Simulation summary

GGA-PBE predicts that cubic Laves phase V₂Hf has a unit cell volume (Z = 8) of 392.0 Å³.
GGA-PBEsol gives the lanthanum gold oxide La₃AuO₆ in P2/m, no. 10 a cell volume of 151.2 Å³ and a number of atoms in the cell of 10.